Simulation summary

We ran r²SCAN+rVV10 on Ni3Co3WTa (Amm2) and found that its calculated Eg is 0.00 eV.
When KScS2O8 (C2/m) (wavelength: 160, thickness: 2000, diameter: 80, bias: 5, gap: HSE06, bands: semilocal) is calculated with a photodiode's simulation (drift-diffusion, with HSE06's gap and AMSET on r²SCAN's bands), the photodiode cut-off frequency is 0.17 GHz, the quantum efficiency at a wavelength of 160 nm is 100 %, the η × f_3dB is 0.17 GHz and the saturation current density J_sat is 13.0 A/cm².
We ran r2SCAN on NpCePSe (R3m) and found that its total magnetic moment per atom is 0.00 Bohr magnetons per atom.
When ordered W0.75Mo0.25 (Fm-3m) is calculated with r2SCAN, the intrinsic resistivity at 300 K is 5.9 uOhm cm.
We ran r²SCAN+rVV10 on BiEu2Ba2AsO (I4mm) and found that its PDOS(EF) of barium 5d orbitals per eV per atom of Ba is 0.044, its PDOS(EF) of europium 5d orbitals per eV per atom of Eu is 0.029, its PDOS(EF) of europium 4f orbitals per eV per atom of Eu is 0.31, its PDOS(EF) of bismuth 6s orbitals per eV per atom of Bi is 0.00, its PDOS(EF) of bismuth 6p orbitals per eV per atom of Bi is 0.006 and its PDOS(EF) of arsenic 4s orbitals per eV per atom of As is 0.00.
We ran r²SCAN+rVV10 on rubidium tetrachlorozincate (Rb2ZnCl4) (Pnma) and found that its hole effective mass along the b axis is 0.60 m₀, its mh* along a is 9.6 m₀ and its hole effective mass along the c axis is 12 m₀.
When a neutral O interstitial in Sc2Se (P-3m1) (27-atom cell) is calculated with vdW-DF3-opt2, the density of states within about 0.4 eV of the Fermi energy is 1.012 states/eV per atom.
When ScYSi4CN6 (P63mc) is calculated with r²SCAN shifted to the HSE06 gap, the direct optical absorption onset E_onset at 1 μm⁻¹ is 3.54 eV, the calculated optical absorption onset relative to Eg is 0.15 eV, the direct optical absorption onset E_onset at 10 μm⁻¹ is 3.96 eV, the α at 589 nm (direct transitions only) is 0.00 per μm and the limiting efficiency of a 0.5-micrometre-thick solar cell based on the direct absorption spectrum is 1.1 %.